Computed values

(NH4)2CrF5·6H2O in P-3c1
functional: r2SCAN+U+rVV10 shifted to the HSE06 gap
onset of direct absorption at 1 per μm: 7.42 eV
calculated onset above band gap: 1.42 eV
onset of direct absorption at 10 per μm: 7.51 eV
direct absorption at 589 nm: 0.00 per μm
efficiency of an ideal solar cell 0.5 μm thick by direct absorption: 0.0 %

C6H5Cu2N5 in #14
functional: r2SCAN+rVV10 shifted to the HSE06 gap
onset of direct absorption at 1 per μm: 3.01 eV
calculated onset above band gap: 0.01 eV
onset of direct absorption at 10 per μm: 3.06 eV
direct absorption at 589 nm: 0.00 per μm
efficiency of an ideal solar cell 0.5 μm thick by direct absorption: 4.4 %

RbLaCdO3 in P21/m
functional: r2SCAN shifted to the HSE06 gap
onset of direct absorption at 1 per μm: 3.85 eV
calculated onset above band gap: 0.24 eV
onset of direct absorption at 10 per μm: 4.39 eV
direct absorption at 589 nm: 0.00 per μm
efficiency of an ideal solar cell 0.5 μm thick by direct absorption: 0.2 %

NaYAt4 in #10
functional: r2SCAN+rVV10 shifted to the HSE06 gap
onset of direct absorption at 1 per μm: 2.81 eV
calculated onset above band gap: 0.06 eV
onset of direct absorption at 10 per μm: 3.90 eV
direct absorption at 589 nm: 0.00 per μm
efficiency of an ideal solar cell 0.5 μm thick by direct absorption: 5.1 %

FePO4 in #2
functional: r2SCAN+U shifted to the HSE06 gap
onset of direct absorption at 1 per μm: 4.16 eV
calculated onset above band gap: 0.06 eV
onset of direct absorption at 10 per μm: 4.28 eV
direct absorption at 589 nm: 0.00 per μm
efficiency of an ideal solar cell 0.5 μm thick by direct absorption: 0.0 %